Crystal & Space group & System & Theory & Remark & Result \\
\hline
Ba2Cd2Sb3 & C2/m & - & r2SCAN+rVV10 & - & average self-force constant of Ba 59 N/m; average self-force constant of Cd 60 N/m; average self-force constant of Sb 86 N/m \\
ordered Ga0.5Al0.5Te & P-6m2 & absolute temperature 600 K & r2SCAN+rVV10 & - & median group speed of heat-carrying modes in the direction of best heat conduction 1.5 km/s; median τ of heat-carrying phonons along the κ_max direction 20 ps \\
NbFeAs & F-43m & - & r2SCAN meta-GGA & - & r2SCAN Eg w/o SOC 0.81 eV \\
YScCr2O8 & F222 & - & r2SCAN+U & - & hole eff. mass (a direction) 2.3 m₀; b-axis hole effective mass 5.9 m₀; m*h,∥c 8.5 m₀ \\
Y2Cd3Si & Pmc2_1 & - & r2SCAN meta-GGA & - & G 44 GPa; modulus of elasticity 108 GPa \\
MgSn2O5 & Cmcm & electrons in the conduction band & r2SCAN+SOC & - & thermoelectric power at 900 K and a carrier density of 1e+18 cm⁻³ -483 μV/K; thermoelectric power at 900 K and a carrier density of 1e+19 cm⁻³ -288 μV/K; thermoelectric power at 900 K and a carrier density of 1e+20 cm⁻³ -118 μV/K \\
Mo2CoCu & Pmm2 & - & r2SCAN meta-GGA & - & density ρ 9.986 g/cc; average nearest-neighbor distance ⟨dNN⟩ 2.594 angstrom; unit-cell edge length a 2.617 angstrom; b-axis lattice constant 4.284 angstrom; cell parameter along the c axis 4.663 angstrom; average nearest-neighbor distance around Cu (CN = 12) 2.636 angstrom \\
Ba2SrMg & P4/mmm & (110) surface plane, d_slab = 12.2 Å & r2SCAN meta-GGA & doubtful & density of electronic states g(E) within roughly 0.2 eV on either side of the Fermi level 1.275 states/eV per atom \\
Pt6Cu5As & Immm & (100) surface plane & r2SCAN meta-GGA & - & work function φ 5.05 eV \\
Ba3SrCu2Sc2O6Te2 & P4mm & - & r2SCAN+rVV10 & - & average volume per atom 18.3 Å^3/atom \\
TlIO3 & R3m & - & r2SCAN meta-GGA & signs depend on the cell's orientation & linear electrooptic coefficient r33 (ionic term) 2.85 pm/V; linear electrooptic coefficient r51 (ionic term) -3.89 pm/V; linear electrooptic coefficient r22 (ionic term) -0.12 pm/V; linear electrooptic coefficient r13 (ionic term) -0.22 pm/V \\
CsLi2BaCl5 & P4/mmm & - & r2SCAN+SOC & - & valence-band spin splitting Δv 0.00 meV; valence-band spin-splitting coefficient α 0.00 eV Å; spin-splitting energy ΔE (CB) 0.00 meV; spin-splitting strength α in the conduction band 0.00 eV Å \\
Ba2CaRhO6 & Fm-3m & - & r2SCAN meta-GGA & - & main component Vzz of the EFG tensor at Ba 0.49 ×10²¹ V/m²; EFG asymmetry parameter η at the Ba site 0.00; absolute value of eQV_zz/h at the barium nucleus 2.80 MHz; max. NQR freq. (Ba) 1.40 MHz; main component Vzz of the EFG tensor at Ca 0.00 ×10²¹ V/m²; main component Vzz of the EFG tensor at Rh -0.044 ×10²¹ V/m² \\
pyrite-type RuO2 & - & - & r2SCAN meta-GGA & - & G 159 GPa; modulus of elasticity 399 GPa \\
Pt4S3Se3Te2 & Cm & +5.4% shear strain between [100] and [010] & MS1 & - & calculated E_gap 0.00 eV \\
Sc3IrO6 & R-3 & - & r2SCAN meta-GGA & - & Sc-projected ⟨ωph⟩ 283 cm^-1; Ir-projected ⟨ωph⟩ 176 cm^-1; O-projected ⟨ωph⟩ 449 cm^-1 \\